Computed values

Within PET-OMAD-S+D3(BJ) (machine-learned potential), monoclinic AsCl5 in C2/m, no. 12 is found to have a conventional cell volume of 892.4 Å³ and a number of formula units Z of 6.
Within HSE06+D3, orthorhombic SeO3 in Cmcm, no. 63 is found to have a conventional cell volume of 337.1 Å³ and a number of atoms in the cell of 16.
Within PET-OMat-S (machine-learned potential), orthorhombic CoAs in Cmc21, no. 36 is found to have a conventional cell volume (Z = 12) of 333.0 Å³.
rhombohedral Zr4SiN5 in R-3m, no. 166 was studied in PET-OMAD-S (machine-learned potential), where its conventional cell volume (hexagonal axes, Z = 3) equals 329.6 Å³.
orthorhombic Mn5Co7B6 in Pmm2, no. 25 was studied in DFT-r2SCAN, where its conventional cell volume equals 165.8 Å³ and its number of atoms in the cell equals 18.
Within DFT-r2SCAN, CuAl3 in P42/n is found to have a conventional cell volume of 477.1 Å³ and a number of formula units Z of 8.
orthorhombic Mg2Cd3Se2Te3 in Imm2, no. 44 was studied in DFT-PBEsol, where its conventional cell volume equals 623.6 Å³ and its number of formula units Z equals 2.
Within DFT-r2SCAN, Nb3V3Sb2 in Pmm2 is found to have a conventional cell volume of 133.9 Å³, a number of atoms in the cell of 8 and a volume per atom of 16.74 Å³.
Within DFT-r2SCAN, tetragonal Ca2CuAg in P4/mmm, no. 123 is found to have a conventional cell volume of 94.08 Å³ and a number of atoms in the cell of 4.
trigonal Be2PbS3 in P-3m1, no. 164 was studied in PET-MAD-S 1.6 (machine-learned potential), where its conventional cell volume equals 98.16 Å³ and its number of atoms in the cell equals 6.
orthorhombic Ca3Zn4Ge4 in Immm, no. 71 was studied in DFT-r2SCAN, where its conventional cell volume equals 448.6 Å³ and its number of formula units Z equals 2.
Within GFN1-xTB (tight binding), SnSi3Ge4 in P3m1 is found to have a conventional cell volume (8 atoms) of 194.8 Å³.
Within DFT-r2SCAN, orthorhombic MnNiCuGe2 in Pmma, no. 51 is found to have a conventional cell volume (Z = 2) of 140.9 Å³.
hexagonal ordered AlTe0.5Se0.5 in P-6m2, no. 187 was studied in PET-OMAD-S+D3(BJ) (machine-learned potential), where its conventional cell volume (16 atoms) equals 417.6 Å³.
orthorhombic SrTiO3 in Imma, no. 74 was studied in DFT-r2SCAN, where its conventional cell volume (20 atoms) equals 239.6 Å³.
rhombohedral Hf2NbMo3 in R-3m, no. 166 was studied in PBEsol+D3(BJ), where its conventional cell volume (hexagonal axes, Z = 3) equals 313.5 Å³.